Computed values

At the DFT-r2SCAN level, Ca₃TeO₆ (space group R3̄) shows a Bader volume averaged over Ca sites of 12.1 Å³, a Bader volume averaged over Te sites of 8.5 Å³ and a Bader volume averaged over O sites of 16.0 Å³.
According to DFT-r2SCAN, MgPd₅Al₂ (space group Pbam) has a Bader volume averaged over Mg sites of 5.0 Å³, a Bader volume averaged over Pd sites of 19.3 Å³ and a Bader volume averaged over Al sites of 7.5 Å³.
At the DFT-r2SCAN level, TaNi3Pt4 (space group I4/mmm) shows a Bader volume averaged over Ta sites of 11.5 Å³, a Bader volume averaged over Ni sites of 10.5 Å³ and a Bader volume averaged over Pt sites of 16.9 Å³.
At the DFT-r2SCAN level, Pb(IO₃)₂ (space group P2₁/c) shows a Bader volume averaged over Pb sites of 21.5 Å³, a Bader volume averaged over I sites of 16.8 Å³ and a Bader volume averaged over O sites of 15.4 Å³.
At the DFT-r2SCAN level, Ti₄NiPd (space group P4/mmm) shows a Bader volume averaged over Ni sites of 18.0 Å³ and a Bader volume averaged over Pd sites of 21.1 Å³.
According to r2SCAN+rVV10, CsKCd₂BiSb (space group P3m1) has a Bader volume averaged over Cs sites of 42.3 Å³, a Bader volume averaged over K sites of 22.7 Å³, a Bader volume averaged over Cd sites of 31.0 Å³, a Bader volume averaged over Bi sites of 49.7 Å³ and a Bader volume averaged over Sb sites of 48.6 Å³.
According to r2SCAN+rVV10, Na₃Ba₃Bi₂As (space group P6̄2m) has a Bader volume averaged over Na sites of 11.5 Å³, a Bader volume averaged over Ba sites of 32.4 Å³, a Bader volume averaged over Bi sites of 60.7 Å³ and a Bader volume averaged over As sites of 57.7 Å³.
At the DFT-r2SCAN level, InHf₄N₃ (space group P6₃/mmc) shows a Bader volume averaged over In sites of 25.0 Å³, a Bader volume averaged over Hf sites of 13.0 Å³ and a Bader volume averaged over N sites of 12.0 Å³.
According to r2SCAN+rVV10, C₇H₉BrCuN (space group C2/c) has a Bader volume averaged over N sites of 13.0 Å³, a Bader volume averaged over H sites of 6.6 Å³, a Bader volume averaged over Cu sites of 14.4 Å³, a Bader volume averaged over C sites of 9.8 Å³ and a Bader volume averaged over Br sites of 33.5 Å³.
According to DFT-r2SCAN, Ca₈SnGe₂ (space group C2/m) has a Bader volume averaged over Ca sites of 20.7 Å³, a Bader volume averaged over Sn sites of 70.6 Å³ and a Bader volume averaged over Ge sites of 55.7 Å³.
At the DFT-r2SCAN level, BiMgAtO₆ (space group P312) shows a Bader volume averaged over Bi sites of 17.8 Å³, a Bader volume averaged over Mg sites of 4.6 Å³, a Bader volume averaged over At sites of 11.4 Å³ and a Bader volume averaged over O sites of 14.8 Å³.
According to r2SCAN+rVV10, CsScInTe₃ (space group P2₁/m) has a Bader volume averaged over Cs sites of 38.9 Å³, a Bader volume averaged over Sc sites of 11.8 Å³, a Bader volume averaged over In sites of 25.8 Å³ and a Bader volume averaged over Te sites of 46.0 Å³.
According to DFT-r2SCAN, YRhBi (space group F4̄3m) has a Bader volume averaged over Y sites of 16.1 Å³, a Bader volume averaged over Rh sites of 24.8 Å³ and a Bader volume averaged over Bi sites of 31.9 Å³.
According to DFT-r2SCAN, Cr₂CoNi₉ (space group P4/mmm) has a Bader volume averaged over Cr sites of 9.8 Å³, a Bader volume averaged over Co sites of 10.3 Å³ and a Bader volume averaged over Ni sites of 11.3 Å³.
At the r2SCAN+rVV10 level, Na₂SrCdAs₂ (space group Pmc2₁) shows a Bader volume averaged over Na sites of 10.5 Å³, a Bader volume averaged over Sr sites of 19.7 Å³, a Bader volume averaged over Cd sites of 23.9 Å³ and a Bader volume averaged over As sites of 41.6 Å³.
At the DFT-r2SCAN level, Sr4Zr4O11 (space group Pm) shows a Bader volume averaged over Sr sites of 17.0 Å³, a Bader volume averaged over Zr sites of 12.9 Å³ and a Bader volume averaged over O sites of 14.5 Å³.